DFT-r2SCAN predicts that Y₃Ir₃Ga [Cmcm] has an absorption cross section per unit volume of a small sphere in water from 400 to 700 nm of 17 μm²/μm³ and an absorption cross section per unit volume of a small sphere in water from 700 to 1350 nm of 4.8 μm²/μm³.